With PET-OMat-S (machine-learned potential), we obtain for BaCaPBr in R-3m (remark: doubtful: it relaxed to a cell whose proportions differ from the given one's by over 8%; without LO-TO splitting) a highest phonon wavenumber at q = 0 (without LO–TO splitting) of 258 cm^-1. With PET-OMat-S (machine-learned potential), we obtain for zavaritskite (BiOF) in P4/nmm (remark: without LO-TO splitting) a highest phonon wavenumber at q = 0 (without LO–TO splitting) of 456 cm^-1. Calculations on rhombohedral Sr2CuAl in R3m with hybrid DFT (HSE06) (remark: without LO-TO splitting) yield a highest phonon wavenumber at q = 0 (without LO–TO splitting) of 236 cm^-1. Calculations on monoclinic Al2Ga2NAs3 in Cm with DFT (r2SCAN) (remark: without LO-TO splitting) yield a highest phonon wavenumber at q = 0 (without LO–TO splitting) of 530 cm^-1. Calculations on Cs3CuF6 in P-1 (at 6 GPa) with DFT (PBEsol) (remark: without LO-TO splitting) yield a highest phonon wavenumber at q = 0 (without LO–TO splitting) of 518 cm^-1. Calculations on orthorhombic Nb2Sn in Cmmm with HISS+SOC (remark: without LO-TO splitting) yield a highest phonon wavenumber at q = 0 (without LO–TO splitting) of 264 cm^-1. With DFT (r2SCAN), we obtain for cubic VIrSn in F-43m (remark: without LO-TO splitting) a highest phonon wavenumber at q = 0 (without LO–TO splitting) of 204 cm^-1. Calculations on triclinic C10H20N6NiO8S2 in P-1 with rVV10 (remark: without LO-TO splitting) yield a highest phonon wavenumber at q = 0 (without LO–TO splitting) of 3225 cm^-1. With DFT (PBEsol), we obtain for rhombohedral BaSrLaRuO6 in R3 (+1.5% uniaxial strain parallel to [11-20]) (remark: not the ground state; without LO-TO splitting) a highest phonon wavenumber at q = 0 (without LO–TO splitting) of 714 cm^-1. Calculations on L12 TiPd3 with DFT (r2SCAN) (remark: without LO-TO splitting) yield a highest phonon wavenumber at q = 0 (without LO–TO splitting) of 214 cm^-1. Calculations on tetragonal Mg2CdZnO4 in P-4m2 with DFT (r2SCAN) (remark: without LO-TO splitting) yield a highest phonon wavenumber at q = 0 (without LO–TO splitting) of 629 cm^-1. With DFT (r2SCAN), we obtain for monoclinic BaNbF6 in C2/m (remark: has imaginary modes; without LO-TO splitting) a highest phonon wavenumber at q = 0 (without LO–TO splitting) of 608 cm^-1.